Formula & Space group & Theory & Result \\
\hline
Ca2SeSO2 & R3m & SevenNet-l3i5 (machine-learned potential) & unit cell volume (hexagonal axes) 366.6 Å³; number of atoms in the cell 18; volume per atom 20.37 Å³ \\
InB$_{3}$Sb$_{4}$ & Cm & PET-OMat-S (machine-learned potential) & unit-cell volume 353.9 Å³; number of formula units Z 2; volume per atom 22.12 Å³ \\
InCs$_{19}$As$_{4}$S$_{16}$F$_{8}$ & Amm2 & r2SCAN & volume of the unit cell 3407 Å³; number of formula units Z 2 \\
Ba2SrMoO6 & P21/c & r2SCAN+U & volume of the unit cell (20 atoms) 315.6 Å³ \\
La$_{3}$Bi$_{9}$O$_{28}$N$_{4}$ & Pmm2 & HSE06 & volume of the unit cell (Z = 1) 653.0 Å³ \\
Bi4SeS3Cl4 & Pm & vdW-DF-C09 & unit cell volume 306.4 Å³; number of atoms in the cell 12 \\
IrWVTi & F$\bar{4}$3m & r2SCAN & conventional cell volume (16 atoms) 232.2 Å³ \\
Ga$_{2}$AlF$_{9}$ & P$\bar{3}$m1 & SevenNet-0 (machine-learned potential) & volume of the unit cell 159.7 Å³; number of atoms in the cell 12 \\
V$_{3}$Te & Pm$\bar{3}$n & r2SCAN & volume of the conventional unit cell 118.0 Å³; number of formula units Z 2; volume per atom 14.75 Å³ \\
Ni$_{3}$Pt$_{2}$Fe$_{3}$ & P4mm & EAM (force field) & volume of the unit cell (Z = 1) 93.16 Å³ \\
LiCuGa2SeS3 & P1 & r2SCAN+rVV10 & unit cell volume (Z = 1) 157.3 Å³ \\
YH$_{2}$F & P4/mmm & PET-MAD-S 1.6 (machine-learned potential) & cell volume 78.53 Å³; number of formula units Z 1 \\